At the r2SCAN+rVV10 level, orthorhombic Ba4TeSe2S (#74) shows a main component Vzz of the EFG tensor at Te of -1.31 ×10²¹ V/m², a quadrupole asymmetry parameter for tellurium of 0.58, a main component Vzz of the EFG tensor at S of 0.58 ×10²¹ V/m², a quadrupole asymmetry parameter for sulfur of 0.29, a S NQCC (absolute value) of 0.969 MHz and a S NQR frequency ν_NQR (highest line) of 0.491 MHz.
According to DFT-r2SCAN, trigonal Na3V5O14 (#157) has a calculated VBM–CBM gap of 2.52 eV.
According to DFT-r2SCAN, Rh2IrAu (P4/mmm) has an average interband contribution to Im(ε) in the 800–2500 nm range of 96.
At the r2SCAN+U level, triclinic TiV3O8 (#1) shows a shortest V–O bond length of 1.65 Å and a shortest Ti–O bond length of 1.73 Å.